DFT (r2SCAN) predicts that Hf5Ir6Zn in Immm has a zz component of the Zn electric-field-gradient tensor in its principal axis system of 0.86 ×10²¹ V/m², an EFG asymmetry parameter η at the Zn site of 0.06, a modulus of the zinc nuclear quadrupole coupling e²Qq/h of 2.55 MHz and a maximum zinc nuclear quadrupole resonance (NQR) frequency of 0.765 MHz.

hybrid DFT (HSE06) predicts that HfSeS in P3m1 has a calculated energy gap of 1.4 eV.

DFT (r2SCAN) gives ScZrNi6 in P-6m2 (remark: the magnetic order is undecided) a largest local moment of 0.12 μB, a μ_0M_s of 0.06 T, a magnitude of the spin polarization at the Fermi level of 74 % and an energy by which FM order is favored over the best competing order of 3 meV per magnetic atom.

HSE06+D3 predicts that C6H5NO2 in P-1 (under 2 GPa) (remark: doubtful: two programs disagree under rVV10) has a lattice parameter b of 6.853 Å, a c of 7.111 Å and a longest C–X distance (X = first-shell neighbor) of 1.491 Å.

DFT (r2SCAN) gives a Ni5Ga3/GaAs (001) Schottky junction an interface energy E_int of 1.10 J m⁻².

r2SCAN+U predicts that NaMnGeF5 in C2/c has an E(VB) − E(VB−1) in the spin channel of the valence-band maximum of 0.02 eV.

r2SCAN+rVV10 gives FrAlSe2 in C2/c a conduction-band effective mass of 0.25 mₑ.

hybrid DFT (HSE06) predicts that In3Ag2Co2Sb3 in P3m1 has a calculated energy gap of 0.0 eV.

DFT (r2SCAN) predicts that TiRuAl5 in P4/mmm (-2% biaxial strain in the (001) plane) has an electronic density of states near the Fermi level (within about 0.2 eV) of 0.353 states/eV per atom, a strain-induced change in total energy of 9.251 meV/atom and an average in-plane stress (tensile positive) of -4.694 GPa.

r2SCAN+rVV10 and r2SCAN predicts that Al2GeTe in I-42d has a vibrational frequency with the highest IR intensity of 298 1/cm, an intensity of the strongest IR band of 378 km/mol, a total infrared intensity of 1170 km/mol and a highest polar longitudinal optical phonon frequency of 404 1/cm.

r2SCAN+U predicts that BaMnV2O8 in C2/m has a zz component of the Ba electric-field-gradient tensor in its principal axis system of -16.6 ×10²¹ V/m², an EFG asymmetry parameter η at the Ba site of 0.07, a modulus of the barium nuclear quadrupole coupling e²Qq/h of 94.5 MHz, a maximum barium nuclear quadrupole resonance (NQR) frequency of 47.3 MHz, a zz component of the Mn electric-field-gradient tensor in its principal axis system of -0.88 ×10²¹ V/m² and an EFG asymmetry parameter η at the Mn site of 0.53.

r2SCAN with spin–orbit coupling predicts that electrons in SrTiV2O8 in C2/m has a Seebeck coefficient at 600 K and a carrier concentration of 1e+18 cm⁻³ of -643 μV/K, a Seebeck coefficient at 600 K and a carrier concentration of 1e+19 cm⁻³ of -445 μV/K, a Seebeck coefficient at 600 K and a carrier concentration of 1e+20 cm⁻³ of -249 μV/K and a Seebeck coefficient at 600 K and a carrier concentration of 1e+21 cm⁻³ of -74 μV/K.

DFT-PBEsol predicts that LaYAl2O6 in Pmma (67% unlike-species pairs, Pmma ordering) has a conduction-band effective mass of 0.72 mₑ.

DFT (r2SCAN) gives Ca3Pd4Sn2 in C2/m an optical dielectric constant (real part, 633 nm) of -6.2 and an ε2 at 633 nm of 9.0.

SOGGA predicts that Sr3Zn2P4 in C2/m has a formation energy per atom of -0.8 eV per atom.

r2SCAN with HSE06 band edges gives F replacing O in BaSi6ON8 in Imm2 (under the most favorable growth conditions for the defect) (remark: further charges may be stable) a formation energy in the 0 charge state with the Fermi level at the valence band maximum of 3.23 eV and a formation energy in the -1 charge state with the Fermi level at the valence band maximum of 6.40 eV.

DFT (r2SCAN) predicts that Y6Ru5Rh in Immm has a 4d-projected electron count per Y site in the occupied bands of 2.0, a centroid of the occupied Y 4d PDOS (EF = 0) of -1.88 eV, a 4d-projected electron count per Ru site in the occupied bands of 7.5, a centroid of the occupied Ru 4d PDOS (EF = 0) of -1.44 eV, a 4d-projected electron count per Rh site in the occupied bands of 8.4 and a centroid of the occupied Rh 4d PDOS (EF = 0) of -2.18 eV.

r2SCAN+U predicts that CeCoPa2O8 in P2/m has a conduction-band effective mass of 11.00 mₑ.

DFT (r2SCAN) gives Sr3GdRhO6 in R-3c (at 600 K) a lattice thermal conductivity along the a axis of 2.1 W/(m K), a lattice contribution to the b-axis thermal conductivity of 2.1 W/(m K) and a c-axis lattice thermal conductivity of 3.5 W/(m K).

LAK predicts that Sn6SiC in P3m1 (+1.5% (0001) biaxial strain) has an electronic density of states near the Fermi level (within about 0.2 eV) of 0.185 states/eV per atom.

DFT (r2SCAN) predicts that La2ScAu3Ge4 in P-4m2 has a zz component of the La electric-field-gradient tensor in its principal axis system of 5.06 ×10²¹ V/m², an EFG asymmetry parameter η at the La site of 0.75, a modulus of the lanthanum nuclear quadrupole coupling e²Qq/h of 25.2 MHz, a maximum lanthanum nuclear quadrupole resonance (NQR) frequency of 5.08 MHz, a zz component of the Sc electric-field-gradient tensor in its principal axis system of -0.99 ×10²¹ V/m² and an EFG asymmetry parameter η at the Sc site of 0.00.

DFT (r2SCAN) predicts that Mn3Pt (30-31) in P63/mmc has an E_vac − EF of 4.3 eV.

DFT (r2SCAN) gives FeIr4CuGa2 in P4/mmm a zz component of the Fe electric-field-gradient tensor in its principal axis system of 0.75 ×10²¹ V/m², an EFG asymmetry parameter η at the Fe site of 0.00, a zz component of the Cu electric-field-gradient tensor in its principal axis system of 0.49 ×10²¹ V/m², an EFG asymmetry parameter η at the Cu site of 0.00, a modulus of the copper nuclear quadrupole coupling e²Qq/h of 2.62 MHz and a maximum copper nuclear quadrupole resonance (NQR) frequency of 1.31 MHz.

r2SCAN+rVV10 gives Sr2Rh3CuBi4 in P-4m2 a calculated Eg (with SOC) of 0.00 eV.